Calculated properties

We ran SevenNet-0 (machine-learned potential) on BaRhAs₂ in R3̄m (remark: doubtful: it relaxed to a cell whose proportions differ from the given one's by over 8%) and found that its cell volume V (hexagonal axes, Z = 3) is 279.0 Å³.
We ran r2SCAN+rVV10 on Na2SbAsSe4 in C2 and found that its cell volume V (Z = 2) is 411.5 Å³ and its volume per atom is 25.72 Å³.
When Cs₄Nb₂₀S₄₁ in P3m1 is calculated with r2SCAN+rVV10, the cell volume V is 1506 Å³ and the number of atoms in the cell is 65.
When KCuInS₃ in Imm2 is calculated with revPBE+D3(BJ), the cell volume V (12 atoms) is 248.3 Å³ and the volume per atom is 20.69 Å³.
We ran SevenNet-0 (machine-learned potential) on CSi₄ in Cm and found that its cell volume V is 308.9 Å³ and its number of formula units Z is 4.
We ran DFT-r2SCAN on ordered MgS₀.₅Se₀.₅ in R3̄m and found that its cell volume V (hexagonal axes, 12 atoms) is 228.3 Å³.
We ran PET-MAD-S 1.6 (machine-learned potential) on ZnCdC₂O₆ in R3̄ and found that its cell volume V (hexagonal axes) is 310.5 Å³ and its number of formula units Z is 3.
We ran DFT-PBE on AgAuF₈ in C2 and found that its cell volume V is 327.6 Å³ and its number of formula units Z is 2.
When K₂VBr₂F₄ in Fmmm is calculated with r2SCAN+U, the cell volume V is 804.6 Å³ and the number of formula units Z is 4.
We ran DFT-PBEsol on Ru₃Pt₂PdNi₆ in Pmm2 and found that its cell volume V (Z = 1) is 147.8 Å³ and its volume per atom is 12.32 Å³.
We ran DFT-r2SCAN on SrCaAg₄ in C2 and found that its cell volume V is 292.0 Å³ and its number of formula units Z is 2.
When ZrPd₆Sn in P4/mmm is calculated with DFT-r2SCAN, the cell volume V (8 atoms) is 128.1 Å³.